DFT results

When Al₃BAsP₃ in #8 is calculated with PET-MAD-S 1.6 (machine-learned potential), the unit cell volume (16 atoms) is 300.0 Å³. When Cu₂ZnHfO₄ in #164 is calculated with MACE-MPA-0 (machine-learned potential), the unit cell volume is 104.9 Å³ and the number of formula units Z is 1. When SrAg₅ in #191 is calculated with AM05, the unit cell volume is 125.8 Å³ and the number of formula units Z is 1. We ran r2SCAN+rVV10 on LiGdHg₇Cd₇Te₈Se₈ in #6 and found that its unit cell volume is 988.5 Å³, its number of atoms in the cell is 32 and its volume per atom is 30.89 Å³. We ran DFT-PBE on full-Heusler Co₂FeSi and found that its unit cell volume (Z = 4) is 177.4 Å³. When Sr₃CaO₄ in #65 is calculated with PET-MAD-S 1.6 (machine-learned potential), the unit cell volume is 262.5 Å³ and the number of formula units Z is 2. We ran DFT-PBE on Ti2ZnSn in Pmmm and found that its unit cell volume is 70.24 Å³, its number of formula units Z is 1 and its volume per atom is 17.56 Å³. When Li₂MgCdSb₂ in #115 is calculated with DFT-PBEsol, the unit cell volume is 144.0 Å³ and the number of formula units Z is 1.